SCAN+rVV10 run on trigonal PtSnTe₃S (P3m1, trigonal) finished: conventional cell volume = 152.7 Å³, number of formula units Z = 1
GGA-PBEsol run on orthorhombic LiRhAl₂ (Cmme, orthorhombic) finished: unit cell volume (Z = 4) = 216.2 Å³